First-principles data

monoclinic Cu2GeS3 (space group Cc), self-trapped electron
functional: r2SCAN
remark: no self-trapped carrier was found
polaron self-trapping energy: 0.00 eV

Cu3PSe3S (space group #8), small electron polaron
functional: r2SCAN
remark: no self-trapped carrier was found
polaron self-trapping energy: 0.00 eV

triclinic bismuth niobate, small hole polaron
functional: r2SCAN
polaron self-trapping energy: 0.29 eV
level position above the VBM: 0.93 eV
lattice distortion energy: 0.64 eV

C10H12CdN4O4 (space group #2), small hole polaron
functional: r2SCAN+rVV10
polaron self-trapping energy: 0.65 eV
level position above the VBM: 1.80 eV
lattice distortion energy: 1.15 eV
hopping activation energy Ea: 0.65 eV